PBE+D3(BJ) predicts that B$_2$NP [Cm] (-0.75% strain applied along the [010] axis) has a bulk modulus of 195 GPa.
r2SCAN meta-GGA gives Sn$_3$Ga$_2$Cs$_2$O$_{10}$ [C2/m] a bulk modulus of 122 GPa.
r2SCAN meta-GGA predicts that cubic CsSnBr3 [Pm-3m] has a bulk modulus of 22 GPa.
MACE-MPA-0 (machine-learned potential) gives Ru$_2$TaTi [P4/mmm] a bulk modulus of 225 GPa.